InGaZnO4 (#160)
functional: MACE-MPA-0 (machine-learned potential)
unit cell volume (hexagonal axes, 21 atoms): 256.4 Å³

Sr2FeWO6 (#12)
functional: r2SCAN+U
unit cell volume: 253.6 Å³
number of formula units Z: 2

Y2Pt (#62)
functional: DFT (r2SCAN)
unit cell volume (12 atoms): 302.2 Å³
volume per atom: 25.18 Å³

Fe2Pd3Ag (#123)
functional: HSEsol
unit cell volume: 86.62 Å³
number of atoms in the cell: 6

CuAgZnSiTe4 (#82)
functional: DFT (LDA)
unit cell volume: 428.5 Å³
number of atoms in the cell: 16

BaPtO3 (P63mc)
functional: DFT (r2SCAN)
unit cell volume (10 atoms): 156.9 Å³

TiMnRhGe (#216)
functional: DFT (LDA)
unit cell volume: 202.7 Å³
number of atoms in the cell: 16
volume per atom: 12.67 Å³

MoWS3Se (#6)
functional: rVV10
unit cell volume: 115.4 Å³
number of atoms in the cell: 6